Calculated properties

formula & symmetry & theory & result \\
\hline
Cs5Au4Cl & Immm, #71 & r²SCAN & cell volume 939.6 Å³; number of atoms in the cell 20; volume per atom 46.98 Å³ \\
Ca2Mn9O13 & P-1, #2 & r2SCAN+U & unit-cell volume (24 atoms) 268.3 Å³ \\
Fe3PtC & Pm-3m, #221 & r²SCAN & unit cell volume 57.70 Å³; number of atoms in the cell 5 \\
Cu2Ga4P2Se3S & C2, #5 & PET-OMAD-S (machine-learned potential) & unit cell volume (24 atoms) 490.3 Å³ \\
CdZn2S2Se & R3m, #160 & GGA-PBEsol & conventional cell volume (hexagonal axes, 18 atoms) 394.3 Å³ \\
Ba2ZnN2 & I4/mmm, #139 & r2SCAN+rVV10 & cell volume (Z = 2) 221.4 Å³; volume per atom 22.14 Å³ \\
ScSi2O6 & P2_1/m, #11 & r²SCAN & conventional cell volume 871.9 Å³; number of formula units Z 8 \\
Pb2SnSSe2 & P-3m1 & TM & unit cell volume 163.2 Å³; number of atoms in the cell 6; volume per atom 27.21 Å³ \\
rock-salt InN & Fm-3m & GFN1-xTB (tight binding) & unit cell volume 114.7 Å³; number of atoms in the cell 8 \\
Rb4SeTe & R-3m, #166 & PET-MAD-S 1.6 (machine-learned potential) & unit-cell volume (hexagonal axes) 849.9 Å³; number of formula units Z 3 \\
GaSb3P3As & Pm, #6 & GGA-PBEsol & unit cell volume (Z = 1) 174.9 Å³ \\
Cu2Al2TeSe3 & C2, #5 & HSE & unit cell volume (16 atoms) 372.8 Å³; volume per atom 23.30 Å³ \\
Ir3Zn & Pmmm, #47 & SevenNet-0 (machine-learned potential) & unit cell volume (Z = 1) 57.88 Å³; volume per atom 14.47 Å³ \\
ZrSiC2 & R3m, #160 & MACE-MPA-0 (machine-learned potential) & volume of the unit cell (hexagonal axes) 161.3 Å³; number of atoms in the cell 12 \\
Sr2TiSnO6 & P4/mmm, #123 & rigid-ion Morse (force field) & cell volume V 127.8 Å³; number of atoms in the cell 10; volume per atom 12.78 Å³ \\
C15 ZrZn2 & - & MACE-MPA-0 (machine-learned potential) & cell volume 400.7 Å³; number of atoms in the cell 24 \\
Pd & Fm-3m & GGA-PBE & cell volume V (4 atoms) 61.09 Å³ \\
Ba3Ga3Si2 & Cmcm, #63 & r²SCAN & cell volume 916.2 Å³; number of atoms in the cell 32 \\
ZrRuSi & Ima2, #46 & GGA-PBEsol & cell volume (36 atoms) 559.9 Å³ \\
Ta4Rh & I4/m, #87 & HSEsol & cell volume V (Z = 2) 166.8 Å³ \\
Zn2Ni2TiSiO8 & Imm2, #44 & GGA-PBEsol & cell volume V 277.6 Å³; number of formula units Z 2 \\
CsSrCaO6I & R3, #146 & GGA-PBEsol & unit-cell volume (hexagonal axes, 30 atoms) 507.5 Å³; volume per atom 16.92 Å³ \\
Y4Ag3In2 & C2/m, #12 & r²SCAN & cell volume V (Z = 2) 438.7 Å³ \\
AgHg2InS4 & I-42m, #121 & r2SCANh & unit-cell volume (Z = 2) 402.9 Å³ \\